First-principles data

cubic PdC2 (#205); SevenNet-l3i5 (machine-learned potential); lowest optical phonon at the zone centre (negative if imaginary): 107.6 cm⁻¹
rhombohedral Cr2AlC (chromium aluminum carbide) (#160); r2SCAN; shear modulus: 130 GPa; Young's modulus: 311 GPa; Poisson ratio: 0.19; density: 5.28 g/cm³; hydrostatic bulk modulus: 169 GPa; universal anisotropy index: 0.04; vs experiment: Cr2AlC (211 MAX phase, P63/mmc): density = 5.24 g/cm³; Cr2AlC (P63/mmc): shear modulus = 116 GPa (sample of density 5.1 g/cm3), Young's modulus = 278 GPa (polycrystal, 298 K, hot-pressed at 1400 C for 1 h), Poisson's ratio = 0.2, bulk modulus = 138 GPa (sound velocities)
tetragonal CuZn2AlSe4 (#121), (001) surface, outermost layer a half layer of Zn, subsurface 2 Se; r2SCAN; tensile surface stress averaged over directions: -0.1 N/m
tetragonal CaIn2F4 (#139); rev-vdW-DF2; energy of formation: -2.77 eV/atom